Computed values

CoFeVO₅ (Pnma) | r²SCAN+U | density ρ: 4.26 g cm⁻³ | E_hull (compound itself excluded from the hull): 28 meV/atom